First-principles data

According to r²SCAN, KLiBeO2 (space group C2/c, No. 15) has a computed least direct gap of 6.19 eV.

At the r2SCAN+rVV10 level, AuPClF3 (space group Pnma) shows a hole mass (along b) of 0.52 m_e and a hole mass (along c) of 1.8 m_e.

According to r²SCAN, BaLu2O4 (space group Fd-3m, No. 227) (300 K) has a frequency below which heat is carried in 100 nm grains (50%) of 55 cm-1 and a frequency below which heat is carried in 100 nm grains (90%) of 149 cm-1.

At the PBEsol level, K3BO3 (space group P6_3/m, No. 176) (using the Tl3BO3 cell parameters) shows a lowest optical phonon at the zone centre (negative if imaginary) of 13.58 cm⁻¹, a mean electronic relative permittivity of 2.279 and a long-wavelength refractive index (mean over directions) of 1.510.

According to r2SCAN+rVV10, ReOBr4 (space group I4/m, No. 87) has a states at the Fermi level per eV per atom of its element (Re 5d) of 0.78, a states at the Fermi level per eV per atom of its element (O 2p) of 0.033 and a states at the Fermi level per eV per atom of its element (Br 4p) of 0.32.

According to r2SCAN+rVV10, PdNF (space group P-1) has a nearest neighbours (N–N) of 1.11 Å, a nearest neighbours (Pd–N) of 1.89 Å and a nearest neighbours (Pd–F) of 1.99 Å.

According to r2SCAN+U, ZnMnO(PO4) (space group C2/c) has a volume of 11.3 Å³/atom.

According to PBEsol, a Ni-on-Cr substitution in WCr2 (space group Fd-3m, No. 227) (substituted fraction x = 1/16) has a density of states within about 0.4 eV of the Fermi level of 1.216 states/eV per atom.

At the LDA level, the (100) surface of Ba2Sr2P2O (space group I4/mmm) (9.6 Å film) shows a surface energy of 0.74 J/m2.

At the PBEsol+DMFT level, Co6PdNi (space group P3m1, No. 156) shows a largest lasting moment of a d shell in the paramagnet of 1.256 μB and a largest instantaneous moment of a d shell of 1.767 μB.

At the RPA+ on HSE06's orbitals level, a Schottky-type pair of vacancies in rocksalt rubidium fluoride shows a formation energy (far apart and fully charged) of 2.32 eV.

According to r2SCAN+SOC, electron carriers in BaBi2Se4 (space group Cmcm, No. 63) (remark: The undoped crystal's own electrons and holes change the coefficient by 10 μV/K or more up to 10¹⁸ per cm³ at 600 K and up to 10¹⁹ at 900 K, and the second set's often at heavier doping and lower temperature too. Those values hang on the gap, and on giving electrons and holes the same relaxation time. r2SCAN usually makes a gap too narrow. HSE06 gives these bands a gap of 0.38 eV) has a Seebeck coefficient at 900 K (doping 1e+18 per cm³) of -126 μV/K, a Seebeck coefficient at 900 K (doping 1e+19 per cm³) of -153 μV/K and a Seebeck coefficient at 900 K (doping 1e+20 per cm³) of -118 μV/K.

According to PET-OMat-S (machine-learned potential), a neutral Sb vacancy (site 2 of 2) in In2Al5As5Sb2 (space group Cm) (42-atom cell, from the pure elements) has a defect formation energy of 2.61 eV.

According to HSE06, the Ca-vacancy pair (Ca_{Ga}–V_{N}) in wurtzite gallium mononitride has a transition level above valence band (+2/+1) of 0.88 eV, a transition level below conduction band (+2/+1) of 2.31 eV, a transition level above valence band (+1/0) of 0.91 eV and a transition level below conduction band (+1/0) of 2.28 eV.

At the r²SCAN level, Ca2Ir3PdSi4 (space group P-4m2) shows a states at the Fermi level of 0.55 per eV per atom.

At the r²SCAN level, a (101) slab of LaPd2Cu (space group Pnma, No. 62) shows a surface energy of 1.16 J/m2.

According to PET-OMat-S (machine-learned potential), Co4Al3Si (space group P4/mmm, No. 123) has a shear modulus (Hill average) of 84.66 GPa, a Young's modulus (Hill average) of 220.0 GPa, an elastic constant C11 of 256.4 GPa, an elastic constant C12 of 147.5 GPa, an elastic constant C13 of 154.0 GPa and an elastic constant C33 of 223.2 GPa.

At the HSE06 level, Ag(HF2)2F2 (space group C2/m, No. 12) shows a computed least direct gap of 2.63 eV.

According to r²SCAN, CaScHfPt2 (space group I-4m2, No. 119) has a quadrupole coupling size (Sc) of 17.6 MHz, a highest NQR line (Sc) of 3.77 MHz and a field gradient's asymmetry (Hf) of 0.00.

According to rev-vdW-DF2, HfS3 (space group P21/m) (-3% uniaxial strain along [100]) has a mean electron mass of 0.64 m_e.

At the r²SCAN level, ZrTa2Ir9 (space group P4/mmm, No. 123) shows a colour CIELAB (L*) of 78, a colour CIELAB (a*) of -3, a colour CIELAB (b*) of -4 and a colour CIELAB (C*) of 5.

At the LDA level, Hf6TeSe3 (space group Amm2) shows a density of states within about 0.2 eV of the Fermi level of 0.342 states/eV per atom.

According to r2SCAN+rVV10, NbNF2 (space group P-3m1) has a volume of 11.6 Å³/atom.

At the r2SCAN+rVV10 level, ZrSnSe4 (space group Imm2, No. 44) shows a computed layer band gap of 1.07 eV and a computed layer least direct gap of 1.30 eV.